formula & symmetry & method & bulk modulus B0 [GPa] \\
\hline
Ca₂LaYS₄ & P2/m & DFT (r2SCAN) & 74 \\